DFT results

C10H10Cl4N2Pt in C2/m / LDA (remark: doubtful) / harmonic mean of the directional hole effective masses: 4.441 m₀
strontium aluminum zirconium oxide SrAl2ZrO6 in R32, same cell size and shape as BaAl2ZrO6 / LAK (remark: doubtful) / harmonic mean of the directional hole effective masses: 1.700 m₀
ordered BaSe0.2S0.6Te0.2 in Cm / rev-vdW-DF2 (remark: doubtful) / harmonic mean of the directional hole effective masses: 0.554 m₀
C6H4N2O4 in P21/c, at 4.5 GPa / r2SCAN+D3(BJ) (remark: doubtful) / harmonic mean of the directional hole effective masses: 2.324 m₀
barium calcium sulfide BaCa2S3 in Immm / r²SCAN / harmonic mean of the directional hole effective masses: 0.757 m₀
calcium tin oxide Ca2SnO4 in Pbam, under biaxial strain of +3% in the (010) plane / PBEsol+D3(BJ) (remark: doubtful) / harmonic mean of the directional hole effective masses: 1.984 m₀
KCdSbBrCl5 in P1 / PBEsol (remark: doubtful) / harmonic mean of the directional hole effective masses: 3.918 m₀
Sn2ZnO2Cl2 in C2/m / r2SCAN+rVV10 / harmonic mean of the directional hole effective masses: 0.836 m₀